{"formula": "CsRb5Br6", "sg": "C2/m", "xc": "HSE06", "calculated Eg^dir [eV]": 5.52, "calculated Eg (with SOC) [eV]": 5.35, "calculated minimum direct band gap with spin-orbit coupling [eV]": 5.35}
{"formula": "gamma-NaFeO2", "xc": "HSE06", "calculated Eg^dir [eV]": 4.64}
{"formula": "Cs2PbYbCl6", "sg": "No. 225", "xc": "HSE06", "calculated Eg^dir [eV]": 2.51, "calculated Eg (with SOC) [eV]": 1.20, "calculated minimum direct band gap with spin-orbit coupling [eV]": 1.20}
{"formula": "Bi14O14(TeO3)4TeSe2", "sg": "No. 42", "xc": "HSE06", "calculated Eg^dir [eV]": 1.86}
{"formula": "Al2MoO6", "sg": "No. 136", "xc": "GW (G₀W₀@r2SCAN)", "calculated Eg^dir [eV]": 2.49, "Z_VBM": 0.73, "quasiparticle weight at the conduction band minimum": 0.76, "calculated Eg (with SOC) [eV]": 2.49, "calculated minimum direct band gap with spin-orbit coupling [eV]": 2.49}
{"formula": "Cs2NbOCl5", "sg": "No. 107", "xc": "HSE06", "calculated Eg^dir [eV]": 3.39, "calculated Eg (with SOC) [eV]": 3.29}
{"formula": "YCu3O6", "sg": "C2/m", "xc": "r2SCAN", "calculated Eg^dir [eV]": 0.97}
{"formula": "BaZnF4", "sg": "No. 88", "xc": "r2SCAN", "calculated Eg^dir [eV]": 5.88}